First-principles data

According to r2SCAN, Ta$_{3}$WMn$_{8}$ (P1) has a cell volume per atom of 14 Å^3/atom.
At the r2SCAN level, BeSnN$_{2}$ (Pna2$_{1}$) shows a cell volume per atom of 11 Å^3/atom.
At the PET-OMAD-S (machine-learned potential) level, PtAl$_{4}$ (I4/mmm) shows a cell volume per atom of 15 Å^3/atom.
According to r2SCAN, Na$_{3}$Y$_{2}$ScS$_{6}$ (C2/m) has a cell volume per atom of 22 Å^3/atom.
According to SevenNet-0 (machine-learned potential), ordered Ba$_{0.5}$Sr$_{0.5}$Ga$_{2}$ (P2/m) has a cell volume per atom of 28 Å^3/atom.
At the r2SCAN level, Na$_{2}$Cd$_{2}$PoO$_{6}$ (C2/m) shows a cell volume per atom of 14 Å^3/atom.
At the r2SCAN level, SiBAsO$_{6}$ (C2) shows a cell volume per atom of 12 Å^3/atom.
At the r2SCAN level, TiTa$_{3}$ (R3m) shows a cell volume per atom of 18 Å^3/atom.
According to HSE06, HfCu$_{2}$In (Fm-3m) has a cell volume per atom of 16 Å^3/atom.
At the vdW-DF2 level, PbSnSeTe (C2/m) shows a cell volume per atom of 35 Å^3/atom.
According to r2SCAN, Ti4ZnGa5 (P4/m) has a cell volume per atom of 15 Å^3/atom.
According to r2SCAN, ScZr$_{4}$Cu (P4/mmm) has a cell volume per atom of 22 Å^3/atom.